Simulation summary

| crystal | symmetry | method | remark | result |
|---|---|---|---|---|
| tetragonal MnSn4Te5 | I4 | PET-OMat-S (machine-learned potential) | not the ground state | volume of the conventional unit cell (20 atoms) 631.0 Å³ |
| tetragonal Ag2InLa3 | P4/mmm | GGA-PBEsol | - | volume of the unit cell 164.5 Å³; number of atoms in the cell 6 |
| cubic zirconium diselenide | Fm-3m | vdW-DF-cx | - | unit cell volume 283.9 Å³; number of atoms in the cell 12 |
| rhombohedral ordered GaP0.25As0.75 | R3m | GFN1-xTB (tight binding) | - | unit cell volume (hexagonal axes, 24 atoms) 566.5 Å³; volume per atom 23.60 Å³ |
| monoclinic AlPt4Si | P2_1/m | r²SCAN | - | unit cell volume 174.6 Å³; number of formula units Z 2; volume per atom 14.55 Å³ |
| cubic CdLiPtTa | F-43m | rSCAN | - | unit cell volume 253.4 Å³; number of formula units Z 4; volume per atom 15.84 Å³ |
| orthorhombic As2HfRb2 | Ibam | r2SCAN+rVV10 | - | cell volume (20 atoms) 712.6 Å³ |
| triclinic LN | P-1 | MACE-MPA-0 (machine-learned potential) | - | unit-cell volume (Z = 2) 129.2 Å³ |
| tetragonal AsLiMn | P4/nmm | GGA-PBEsol | not the ground state | unit cell volume 80.08 Å³; number of formula units Z 2 |
| hexagonal hafnium monocarbide | P6_3/mmc | GGA-PBEsol | - | unit cell volume 57.94 Å³; number of formula units Z 2; volume per atom 14.49 Å³ |
| orthorhombic Al9Nb2Ti | Fmmm | LDA | - | cell volume V 731.9 Å³; number of atoms in the cell 48 |
| monoclinic Bi3LuMo4N12 | C2 | r²SCAN | - | unit cell volume (Z = 2) 623.5 Å³ |
| B20 nickel monosilicide | P2_13 | GGA-PBE | - | unit-cell volume 92.52 Å³; number of formula units Z 4 |
| orthorhombic strontium hafnate | Pnma | SCAN | - | volume of the unit cell (20 atoms) 270.0 Å³ |
| monoclinic CdO5Zn4 | Cm | PET-OMat-S (machine-learned potential) | - | unit cell volume 263.9 Å³; number of formula units Z 2 |
| monoclinic Cd16Hg8Mg8SSe31 | Cm | HSEsol | - | unit-cell volume (Z = 2) 3519 Å³ |